DFT results

Mg4Fe2TiO8 [I4/mmm, #139] / HSE06 hybrid DFT / total spin moment 0.00 μB per formula unit
KMoSn3 [Pm-3m, #221] / r2SCAN meta-GGA / total spin moment 0.00 μB per formula unit
PuVSi3 [P6_3/mmc, #194] / r2SCAN meta-GGA / total spin moment 0.00 μB per formula unit
IrCuO4 [Cmmm, #65] / revTPSS (remark: other calculations of this phase find no net moment) / total spin moment 0.96 μB per formula unit